Calculated properties

Formula	Space group	Method	Result
PtSnO	P3m1	LDA	volume of the unit cell (Z = 1) 46.13 Å³
NaRbSiF6	No. 149	r²SCAN	volume of the unit cell 147.5 Å³; number of atoms in the cell 9; volume per atom 16.39 Å³
NaNbO3 (sodium niobate)	No. 161	MACE-MPA-0 (machine-learned potential)	volume of the unit cell (hexagonal axes) 378.0 Å³; number of atoms in the cell 30
Pb2GeSn	No. 166	r²SCAN	volume of the unit cell (hexagonal axes) 847.9 Å³; number of formula units Z 6